First-principles data

compound, symmetry, method, remark, result
A-type Y2O3, P-3m1, HSE06, -, cell volume V (5 atoms) 67.25 Å³
IrRu, Pm-3m, vdW-DF2, doubtful, unit cell volume (2 atoms) 32.22 Å³; volume per atom 16.11 Å³
Sb2Se2S, Cm, MACE-MPA-0+D3(BJ) (machine-learned potential), -, unit-cell volume 251.7 Å³; number of atoms in the cell 10
ZnCN2, I-42d, r2SCAN+rVV10, -, unit-cell volume (32 atoms) 409.9 Å³